* Y₃Cu₄Ge₂ (yttrium copper germanide) (P-62m, no. 189): r²SCAN imaginary dielectric function ε2 (interband only) at 0.5 eV 21, imaginary dielectric function ε2 (interband only) at 0.75 eV 17, imaginary dielectric function ε2 (interband only) at 1 eV 20, imaginary dielectric function ε2 (interband only) at 1.25 eV 15, imaginary dielectric function ε2 (interband only) at 1.5 eV 15, imaginary dielectric function ε2 (interband only) at 2 eV 15
* Ca-Pt-In compound CaPt₄In₆ (P-6m2, no. 187): r²SCAN imaginary dielectric function ε2 (interband only) at 3 eV 9.8, imaginary dielectric function ε2 (interband only) at 5 eV 6.2
* rhombohedral Cr₂Se₃: r²SCAN imaginary dielectric function ε2 (interband only) at 3 eV 11, imaginary dielectric function ε2 (interband only) at 5 eV 7.9
* LaCu2Ga2 (I4/mmm): r²SCAN imaginary dielectric function ε2 (interband only) at 3 eV 9.6, imaginary dielectric function ε2 (interband only) at 5 eV 8.6
* La₃Rh₇P₄ (lanthanum rhodium phosphide) (C2/m, no. 12): r²SCAN imaginary dielectric function ε2 (interband only) at 3 eV 15, imaginary dielectric function ε2 (interband only) at 5 eV 8.6
* MgIrCuGa (F-43m): r²SCAN imaginary dielectric function ε2 (interband only) at 3 eV 8.7, imaginary dielectric function ε2 (interband only) at 5 eV 6.4
* LaAu₄Sb (lanthanum gold antimonide) (F-43m, no. 216): r²SCAN imaginary dielectric function ε2 (interband only) at 0.5 eV 32, imaginary dielectric function ε2 (interband only) at 0.75 eV 35, imaginary dielectric function ε2 (interband only) at 1 eV 49, imaginary dielectric function ε2 (interband only) at 1.25 eV 46, imaginary dielectric function ε2 (interband only) at 1.5 eV 34, imaginary dielectric function ε2 (interband only) at 2 eV 26
* W-Mn-Al compound WMn₄Al₃ (P4/mmm, no. 123): r²SCAN imaginary dielectric function ε2 (interband only) at 0.5 eV 21, imaginary dielectric function ε2 (interband only) at 0.75 eV 25, imaginary dielectric function ε2 (interband only) at 1 eV 26, imaginary dielectric function ε2 (interband only) at 1.25 eV 39, imaginary dielectric function ε2 (interband only) at 1.5 eV 33, imaginary dielectric function ε2 (interband only) at 2 eV 24
* La₂ScZnO (lanthanum scandium zinc oxide) (P4/mmm, no. 123): r²SCAN imaginary dielectric function ε2 (interband only) at 3 eV 8.6, imaginary dielectric function ε2 (interband only) at 5 eV 4.7
* V-W-Mo compound V₄W₅Mo₄ (C2/m, no. 12): r²SCAN imaginary dielectric function ε2 (interband only) at 3 eV 22, imaginary dielectric function ε2 (interband only) at 5 eV 20
* Y-Pd-Pt compound Y₄Pd₅Pt (C2/m, no. 12): r²SCAN imaginary dielectric function ε2 (interband only) at 3 eV 11, imaginary dielectric function ε2 (interband only) at 5 eV 6.6
* La3SbP2 (Immm): r2SCAN+rVV10 imaginary dielectric function ε2 (interband only) at 0.5 eV 10, imaginary dielectric function ε2 (interband only) at 0.75 eV 10, imaginary dielectric function ε2 (interband only) at 1 eV 9.8, imaginary dielectric function ε2 (interband only) at 1.25 eV 9.2, imaginary dielectric function ε2 (interband only) at 1.5 eV 9.0, imaginary dielectric function ε2 (interband only) at 2 eV 8.6
* Nb-W compound NbW (Fd-3m, no. 227): r²SCAN imaginary dielectric function ε2 (interband only) at 3 eV 21, imaginary dielectric function ε2 (interband only) at 5 eV 23
* PtCuSi (platinum copper silicide) (Pnma, no. 62): r²SCAN imaginary dielectric function ε2 (interband only) at 0.5 eV 51, imaginary dielectric function ε2 (interband only) at 0.75 eV 41, imaginary dielectric function ε2 (interband only) at 1 eV 32, imaginary dielectric function ε2 (interband only) at 1.25 eV 22, imaginary dielectric function ε2 (interband only) at 1.5 eV 20, imaginary dielectric function ε2 (interband only) at 2 eV 17
* HfCo2RuB (P4/mmm): r²SCAN imaginary dielectric function ε2 (interband only) at 3 eV 22, imaginary dielectric function ε2 (interband only) at 5 eV 12
* Rh-Pd-Ag-Sn compound RhPdAgSn (F-43m, no. 216): r²SCAN imaginary dielectric function ε2 (interband only) at 0.5 eV 41, imaginary dielectric function ε2 (interband only) at 0.75 eV 18, imaginary dielectric function ε2 (interband only) at 1 eV 13, imaginary dielectric function ε2 (interband only) at 1.25 eV 13, imaginary dielectric function ε2 (interband only) at 1.5 eV 13, imaginary dielectric function ε2 (interband only) at 2 eV 13
* BaRhPF (P4/nmm): r²SCAN imaginary dielectric function ε2 (interband only) at 0.5 eV 6.3, imaginary dielectric function ε2 (interband only) at 0.75 eV 8.0, imaginary dielectric function ε2 (interband only) at 1 eV 4.8, imaginary dielectric function ε2 (interband only) at 1.25 eV 2.3, imaginary dielectric function ε2 (interband only) at 1.5 eV 2.0, imaginary dielectric function ε2 (interband only) at 2 eV 4.9
* Ca2Pt9Ga6 (P6/mmm): r²SCAN imaginary dielectric function ε2 (interband only) at 0.5 eV 22, imaginary dielectric function ε2 (interband only) at 0.75 eV 20, imaginary dielectric function ε2 (interband only) at 1 eV 26, imaginary dielectric function ε2 (interband only) at 1.25 eV 21, imaginary dielectric function ε2 (interband only) at 1.5 eV 17, imaginary dielectric function ε2 (interband only) at 2 eV 16
* CaPdGa2 (Cmcm): r²SCAN imaginary dielectric function ε2 (interband only) at 3 eV 10, imaginary dielectric function ε2 (interband only) at 5 eV 5.3
* CaAuSi (calcium gold silicide) (P-6m2, no. 187): r²SCAN imaginary dielectric function ε2 (interband only) at 3 eV 3.1, imaginary dielectric function ε2 (interband only) at 5 eV 7.9
* Ta-Nb-Pt compound TaNbPt (Fmm2, no. 42): r²SCAN imaginary dielectric function ε2 (interband only) at 0.5 eV 53, imaginary dielectric function ε2 (interband only) at 0.75 eV 45, imaginary dielectric function ε2 (interband only) at 1 eV 38, imaginary dielectric function ε2 (interband only) at 1.25 eV 32, imaginary dielectric function ε2 (interband only) at 1.5 eV 27, imaginary dielectric function ε2 (interband only) at 2 eV 32
* Sr-Pd compound SrPd₅ (P6/mmm, no. 191): r²SCAN imaginary dielectric function ε2 (interband only) at 0.5 eV 35, imaginary dielectric function ε2 (interband only) at 0.75 eV 36, imaginary dielectric function ε2 (interband only) at 1 eV 40, imaginary dielectric function ε2 (interband only) at 1.25 eV 40, imaginary dielectric function ε2 (interband only) at 1.5 eV 29, imaginary dielectric function ε2 (interband only) at 2 eV 17
* Ba2In3Ga4Ge (P-4m2): r²SCAN imaginary dielectric function ε2 (interband only) at 0.5 eV 43, imaginary dielectric function ε2 (interband only) at 0.75 eV 31, imaginary dielectric function ε2 (interband only) at 1 eV 32, imaginary dielectric function ε2 (interband only) at 1.25 eV 26, imaginary dielectric function ε2 (interband only) at 1.5 eV 27, imaginary dielectric function ε2 (interband only) at 2 eV 23
* KU₂Se₆ (potassium uranium selenide) (Immm, no. 71): r2SCAN+rVV10 imaginary dielectric function ε2 (interband only) at 3 eV 5.7, imaginary dielectric function ε2 (interband only) at 5 eV 3.3
* La-Ir-Ga compound LaIr₃Ga₄ (P4/mmm, no. 123): r²SCAN imaginary dielectric function ε2 (interband only) at 3 eV 14, imaginary dielectric function ε2 (interband only) at 5 eV 7.1
* Mg-Ag-Zn compound Mg₂Ag₃Zn₂ (C2/m, no. 12): r²SCAN imaginary dielectric function ε2 (interband only) at 3 eV 9.1, imaginary dielectric function ε2 (interband only) at 5 eV 2.4
* Zr3Ti (Pmmn): r²SCAN imaginary dielectric function ε2 (interband only) at 3 eV 15, imaginary dielectric function ε2 (interband only) at 5 eV 8.1
* Sr-Ni-Zn compound Sr₃Ni₂Zn₄ (C2/m, no. 12): r²SCAN imaginary dielectric function ε2 (interband only) at 0.5 eV 81, imaginary dielectric function ε2 (interband only) at 0.75 eV 46, imaginary dielectric function ε2 (interband only) at 1 eV 30, imaginary dielectric function ε2 (interband only) at 1.25 eV 22, imaginary dielectric function ε2 (interband only) at 1.5 eV 17, imaginary dielectric function ε2 (interband only) at 2 eV 13
* Ba-Cu-Au compound BaCu₂Au₉ (I4₁/amd, no. 141): r²SCAN imaginary dielectric function ε2 (interband only) at 0.5 eV 128, imaginary dielectric function ε2 (interband only) at 0.75 eV 84, imaginary dielectric function ε2 (interband only) at 1 eV 41, imaginary dielectric function ε2 (interband only) at 1.25 eV 24, imaginary dielectric function ε2 (interband only) at 1.5 eV 17, imaginary dielectric function ε2 (interband only) at 2 eV 8.1
* Ti-Pt-Al compound Ti₃Pt₃Al₂ (P6₃/mcm, no. 193): r²SCAN imaginary dielectric function ε2 (interband only) at 0.5 eV 36, imaginary dielectric function ε2 (interband only) at 0.75 eV 44, imaginary dielectric function ε2 (interband only) at 1 eV 44, imaginary dielectric function ε2 (interband only) at 1.25 eV 46, imaginary dielectric function ε2 (interband only) at 1.5 eV 36, imaginary dielectric function ε2 (interband only) at 2 eV 23
* YSc₂HfN₄ (yttrium scandium hafnium nitride) (P2/m, no. 10): r²SCAN imaginary dielectric function ε2 (interband only) at 0.5 eV 0.18, imaginary dielectric function ε2 (interband only) at 0.75 eV 1.4, imaginary dielectric function ε2 (interband only) at 1 eV 1.4, imaginary dielectric function ε2 (interband only) at 1.25 eV 0.43, imaginary dielectric function ε2 (interband only) at 1.5 eV 0.22, imaginary dielectric function ε2 (interband only) at 2 eV 0.09
* Ba-Ir-Zn compound BaIr₂Zn (R-3m, no. 166): r²SCAN imaginary dielectric function ε2 (interband only) at 3 eV 10, imaginary dielectric function ε2 (interband only) at 5 eV 5.4